ReCuCl₆ [C2/m, no. 12] / r2SCAN+rVV10 / volume of the unit cell 382.1 Å³ / number of formula units Z 2
C₅H₁₂Cl₂N₄OZn [P1̄, no. 2] / PET-OMat-S+D3(BJ) (machine-learned potential) / volume of the unit cell 521.5 Å³ / number of atoms in the cell 50